GFN1-xTB (tight binding) predicts that triclinic GeCSi4 (P-1, No. 2) has a volume of the unit cell (12 atoms) of 218.4 Å³ and a volume per atom of 18.20 Å³.
DFT-r2SCAN predicts that trigonal Li5Ca3MnN6 (P31m, No. 157) has a volume of the unit cell of 174.9 Å³, a number of formula units Z of 1 and a volume per atom of 11.66 Å³.
DFT-r2SCAN gives orthorhombic Gd3Pt (Pnma, No. 62) a volume of the unit cell (16 atoms) of 463.0 Å³.
DFT-r2SCAN gives perovskite CaSnO3 a volume of the unit cell of 247.4 Å³ and a number of formula units Z of 4.